Simulation summary

Q: What does r2SCAN+rVV10 with HSE06 band edges give for N on S's site in YGaS3 [Ama2] (site 4b at 0.25 0.28 0.23, in the growth that favours it most) (remark: further charges may be stable)?
A: The defect formation energy of the +3 charge state for E$_F$ at the valence band edge is 1.84 eV, the defect formation energy of the +2 charge state for E$_F$ at the valence band edge is 2.10 eV, the defect formation energy of the +1 charge state for E$_F$ at the valence band edge is 2.70 eV, the defect formation energy of the 0 charge state for E$_F$ at the valence band edge is 2.43 eV and the defect formation energy of the -1 charge state for E$_F$ at the valence band edge is 3.17 eV.

Task: estimate the r2SCAN with HSE06 band edges result for Li at the Sr position in rhombohedral Sr$_3$WO$_6$ (tristrontium tungstate) [R-3, no. 148] (growth conditions giving the lowest defect formation energy).
Answer: formation energy (E$_F$ = E$_g$/2) 0.88 eV